Calculated properties

[r2SCAN] monoclinic In2GaF8 (C2/m, #12): plasma energy ħω_p = 2.64 eV, √⟨v_F²⟩ = 6.01 ×10⁵ m/s, electrical resistivity times electron MFP = 43.6 ×10⁻¹⁶ Ω m², minimum unscreened plasma frequency = 2.05 eV, plasma frequency along the direction where it is highest = 3.38 eV, ρλ along the most favorable axis = 27.9 ×10⁻¹⁶ Ω m²
[r2SCAN] hexagonal SrCu2Al (P6_3/mmc, #194): plasma energy ħω_p = 5.66 eV, √⟨v_F²⟩ = 7.78 ×10⁵ m/s, electrical resistivity times electron MFP = 13.0 ×10⁻¹⁶ Ω m², minimum unscreened plasma frequency = 2.65 eV, plasma frequency along the direction where it is highest = 6.68 eV, ρλ along the most favorable axis = 9.66 ×10⁻¹⁶ Ω m²
[r2SCAN] orthorhombic YbNiGa4 (Cmcm, #63): plasma energy ħω_p = 4.38 eV, √⟨v_F²⟩ = 5.83 ×10⁵ m/s, electrical resistivity times electron MFP = 16.0 ×10⁻¹⁶ Ω m², minimum unscreened plasma frequency = 2.97 eV, plasma frequency along the direction where it is highest = 5.52 eV, ρλ along the most favorable axis = 10.3 ×10⁻¹⁶ Ω m²
[r2SCAN] monoclinic NiAu3Zn6 (P2_1/m, #11): plasma energy ħω_p = 6.49 eV, √⟨v_F²⟩ = 9.03 ×10⁵ m/s, electrical resistivity times electron MFP = 11.1 ×10⁻¹⁶ Ω m², minimum unscreened plasma frequency = 5.24 eV, plasma frequency along the direction where it is highest = 7.52 eV, ρλ along the most favorable axis = 8.46 ×10⁻¹⁶ Ω m²
[r2SCAN] orthorhombic Hf2Ru5B4 (Pbam, #55): plasma energy ħω_p = 2.31 eV, √⟨v_F²⟩ = 2.42 ×10⁵ m/s, electrical resistivity times electron MFP = 24.6 ×10⁻¹⁶ Ω m², minimum unscreened plasma frequency = 1.38 eV, plasma frequency along the direction where it is highest = 3.12 eV, ρλ along the most favorable axis = 14.8 ×10⁻¹⁶ Ω m²
[r2SCAN] MoCr2Pd9 (P4/mmm): plasma energy ħω_p = 3.18 eV, √⟨v_F²⟩ = 2.43 ×10⁵ m/s, electrical resistivity times electron MFP = 13.2 ×10⁻¹⁶ Ω m², minimum unscreened plasma frequency = 2.80 eV, plasma frequency along the direction where it is highest = 3.35 eV, ρλ along the most favorable axis = 12.3 ×10⁻¹⁶ Ω m²
[r2SCAN] monoclinic Au2AgGa (P2_1/c, #14): plasma energy ħω_p = 5.72 eV, √⟨v_F²⟩ = 8.84 ×10⁵ m/s, electrical resistivity times electron MFP = 14.1 ×10⁻¹⁶ Ω m², minimum unscreened plasma frequency = 5.42 eV, plasma frequency along the direction where it is highest = 5.96 eV, ρλ along the most favorable axis = 13.1 ×10⁻¹⁶ Ω m²
[r2SCAN] tetragonal Sc5Co2In2Ga (P4/mbm, #127): plasma energy ħω_p = 2.93 eV, √⟨v_F²⟩ = 3.28 ×10⁵ m/s, electrical resistivity times electron MFP = 21.3 ×10⁻¹⁶ Ω m², minimum unscreened plasma frequency = 2.23 eV, plasma frequency along the direction where it is highest = 3.97 eV, ρλ along the most favorable axis = 14.1 ×10⁻¹⁶ Ω m²